{"formula": "Ni6SnTe2", "sg": "I4mm", "case": "(100) surface, 3.7 Å film", "xc": "HSE06", "calculated band gap [eV]": 0.00}
{"formula": "BaCaO2(010) slab", "sg": "Pnma", "case": "slab thickness = 7.3 Å", "xc": "HSE06", "calculated band gap [eV]": 2.54}
{"formula": "anti-ThCr2Si2-type Gd2BiO2(100) slab", "case": "slab thickness = 5.8 Å", "xc": "r2SCAN", "calculated band gap [eV]": 0.00}
{"formula": "BaSeSO6", "sg": "R3", "case": "-0.8% biaxial strain parallel to (0001)", "xc": "r²SCAN+D3(BJ)", "calculated band gap [eV]": 4.25}